Computed values

- Ba3MgSb2O9 (space group P63/mmc): r²SCAN high-frequency edge of the phonon DOS 768 cm⁻¹, average phonon frequency 313 cm⁻¹, Debye temperature from the first moment of the phonon density of states 600 K, width of the largest phonon bandgap 28 cm⁻¹, E_ZPE 58.2 meV atom⁻¹, constant-volume specific heat capacity at 298 K 0.365 J/(g K)
- SnO(SO4) (space group C2/c): r²SCAN high-frequency edge of the phonon DOS 1234 cm⁻¹, maximum longitudinal phonon frequency at the Gamma point 1234 cm⁻¹, average phonon frequency 488 cm⁻¹, Debye temperature from the first moment of the phonon density of states 937 K, width of the largest phonon bandgap 130 cm⁻¹, E_ZPE 90.8 meV atom⁻¹
- BaZn₂Si₂O₇ (space group Cmcm): r²SCAN high-frequency edge of the phonon DOS 1064 cm⁻¹, maximum longitudinal phonon frequency at the Gamma point 1064 cm⁻¹, average phonon frequency 420 cm⁻¹, Debye temperature from the first moment of the phonon density of states 806 K, width of the largest phonon bandgap 161 cm⁻¹, E_ZPE 78.1 meV atom⁻¹
- Sr₂HfMoO₆ (space group P2₁/c): r2SCAN+U high-frequency edge of the phonon DOS 814 cm⁻¹, average phonon frequency 308 cm⁻¹, Debye temperature from the first moment of the phonon density of states 591 K, width of the largest phonon bandgap 59 cm⁻¹, E_ZPE 57.3 meV atom⁻¹, constant-volume specific heat capacity at 298 K 0.371 J/(g K)
- LiLuW₂O₈ (space group P2/c): r²SCAN high-frequency edge of the phonon DOS 935 cm⁻¹, maximum longitudinal phonon frequency at the Gamma point 935 cm⁻¹, average phonon frequency 384 cm⁻¹, Debye temperature from the first moment of the phonon density of states 736 K, width of the largest phonon bandgap 23 cm⁻¹, E_ZPE 71.4 meV atom⁻¹
- SrRh₂Ge₂ (space group I4/mmm): r²SCAN high-frequency edge of the phonon DOS 258 cm⁻¹, average phonon frequency 164 cm⁻¹, Debye temperature from the first moment of the phonon density of states 315 K, width of the largest phonon bandgap 42 cm⁻¹, E_ZPE 30.6 meV atom⁻¹, constant-volume specific heat capacity at 298 K 0.268 J/(g K)
- double perovskite La₂FeCrO₆ (space group P2₁/c): r2SCAN+U high-frequency edge of the phonon DOS 694 cm⁻¹, average phonon frequency 321 cm⁻¹, Debye temperature from the first moment of the phonon density of states 615 K, width of the largest phonon bandgap 80 cm⁻¹, E_ZPE 59.6 meV atom⁻¹, constant-volume specific heat capacity at 298 K 0.415 J/(g K)
- Ba₂MnO₄ (space group I4/mmm): r2SCAN+U high-frequency edge of the phonon DOS 645 cm⁻¹, maximum longitudinal phonon frequency at the Gamma point 563 cm⁻¹, average phonon frequency 276 cm⁻¹, Debye temperature from the first moment of the phonon density of states 530 K, width of the largest phonon bandgap 0 cm⁻¹, E_ZPE 51.4 meV atom⁻¹